Simulation summary

| crystal | space group | theory | unit cell volume (16 atoms) [Å³] |
|---|---|---|---|
| CaYAuAg | F-43m | PBEsol | 362.4 |